Calculated properties

Cs2PbSn3Sr (space group #11) / HSE06 / calculated min. direct gap 1.40 eV
HgZn3S4 (space group I-42m) / HSE06 / calculated min. direct gap 2.42 eV